| crystal | symmetry | theory | relative weight of the Wigner coherence term in κ_lat at 300 K (BTE with the HSE06 hybrid functional) [%] | κL,max/κL,min at 300 K (HSE06, BTE) | min. principal κL (300 K, BTE, HSE06) [W/(m K)] | average phonon linewidth-to-frequency ratio at 300 K from the Boltzmann transport equation with HSE06 [%] | average lattice thermal conductivity at 300 K from the Boltzmann transport equation (HSE06) [W/(m K)] | directionally averaged HSE06 κL at 300 K with 20 nm grains [W/(m K)] |
|---|---|---|---|---|---|---|---|---|
| Hf3O3N2 | Cmcm | Boltzmann equation in the hybrid HSE06 | 1.96 | 1.43 | 12.89 | 1.33 | 16.21 | 4.56 |